Calculated properties

Q: What does PET-OMat-S (machine-learned potential) give for corundum-type V2O3 (R-3c)?
A: The volume of the conventional unit cell (hexagonal axes, 30 atoms) is 321.7 Å³ and the volume per atom is 10.72 Å³.

Task: estimate the GGA-PBE result for W₄GaS₈ (#216).
Answer: volume of the conventional unit cell (Z = 4) 944.1 Å³

Task: estimate the PET-OMAD-S+D3(BJ) (machine-learned potential) result for Ga₅Al₃Se₈ (#156).
Answer: volume of the conventional unit cell 368.1 Å³ and number of formula units Z 1

Q: What does r2SCAN meta-GGA give for Ca₃PdPt₆B₂ (#166)?
A: The volume of the conventional unit cell (hexagonal axes, Z = 3) is 594.0 Å³.

Q: What does r2SCAN+D3(BJ) give for C₂H₆N₄Se₂ (#14)?
A: The volume of the conventional unit cell is 315.9 Å³, the number of formula units Z is 2 and the volume per atom is 11.28 Å³.

Task: estimate the r2SCAN meta-GGA result for NiZnCl6 (R-3).
Answer: volume of the conventional unit cell (hexagonal axes, 24 atoms) 485.6 Å³

Q: What does r2SCAN meta-GGA give for Rb₃TbF₆ (#87)?
A: The volume of the conventional unit cell (Z = 2) is 419.4 Å³.

Q: What does MACE-MPA-0 (machine-learned potential) give for Mg₂LaTaO₆ (#12)?
A: The volume of the conventional unit cell (20 atoms) is 277.3 Å³ and the volume per atom is 13.87 Å³.

Task: estimate the r2SCAN meta-GGA result for HfZrH4 (R-3m).
Answer: volume of the conventional unit cell (hexagonal axes, 18 atoms) 160.8 Å³

Q: What does GGA-PBEsol give for half-Heusler niobium iron antimonide?
A: The volume of the conventional unit cell (Z = 4) is 204.1 Å³.

Task: estimate the PET-OMat-S (machine-learned potential) result for MnNiP (#62).
Answer: volume of the conventional unit cell (Z = 4) 136.1 Å³ and volume per atom 11.34 Å³

Task: estimate the HSE06 hybrid DFT result for K3Na3Au2S4 (R32).
Answer: volume of the conventional unit cell (hexagonal axes) 1002 Å³ and number of formula units Z 3

Task: estimate the SevenNet-l3i5 (machine-learned potential) result for MgZn₇O₈ (#156).
Answer: volume of the conventional unit cell 198.3 Å³ and number of formula units Z 1

Task: estimate the PBE+D3(BJ) result for La₅Sn₃ (#193).
Answer: volume of the conventional unit cell 540.5 Å³ and number of atoms in the cell 16

Q: What does MACE-MPA-0 (machine-learned potential) give for Ta₄Ir₅ (#139)?
A: The volume of the conventional unit cell (Z = 2) is 283.4 Å³.

Task: estimate the GGA-PBEsol result for W (Im-3m).
Answer: volume of the conventional unit cell 31.45 Å³ and number of atoms in the cell 2

Task: estimate the DFT-LDA result for niobium(IV) carbide (#194).
Answer: volume of the conventional unit cell (Z = 2) 43.48 Å³ and volume per atom 10.87 Å³

Task: estimate the PET-MAD-S 1.6 (machine-learned potential) result for elemental silicon (#139).
Answer: volume of the conventional unit cell (2 atoms) 28.06 Å³ and volume per atom 14.03 Å³

Task: estimate the r2SCAN meta-GGA result for La₂Sb (#139).
Answer: volume of the conventional unit cell 396.2 Å³ and number of atoms in the cell 12

Task: estimate the PBE0 result for CsCdAuS₂ (#67).
Answer: volume of the conventional unit cell (Z = 4) 590.8 Å³

Q: What does PET-MAD-S 1.6 (machine-learned potential) give for Ta2TiN3 (P63/mmc)?
A: The volume of the conventional unit cell (Z = 2) is 125.2 Å³.

Task: estimate the MACE-MPA-0 (machine-learned potential) result for LaSc3O6 (P3m1).
Answer: volume of the conventional unit cell (Z = 1) 126.2 Å³

Task: estimate the r2SCAN meta-GGA result for Gd₃Ni₃IrGa₂ (#74).
Answer: volume of the conventional unit cell 612.0 Å³ and number of atoms in the cell 36

Q: What does r2SCAN+rVV10 give for Ti2PTe2 (P63/mmc)?
A: The volume of the conventional unit cell (10 atoms) is 222.1 Å³.